Simulation summary

- MnCrF5 (space group C2/c): GW (G0W0 from r²SCAN) calculated bandgap 4.48 eV
- SrPd4BiAs2 (space group P4/mmm): r2SCAN number of electrons in occupied 4s states per As atom 1.7, occupied As 4s band centre relative to E_F -11.65 eV, number of electrons in occupied 4p states per As atom 3.8, occupied As 4p band centre relative to E_F -3.86 eV
- Sc2Zn2O5 (space group P-3m1): RS-DDH calculated bandgap 4.52 eV
- MgCdTe2 (space group P-4m2), holes: r²SCAN+SOC S (300 K, doping 1e+18 cm⁻³) 509 μV/K, S (300 K, doping 1e+19 cm⁻³) 315 μV/K, S (300 K, doping 1e+20 cm⁻³) 141 μV/K, S (300 K, doping 1e+21 cm⁻³) 42 μV/K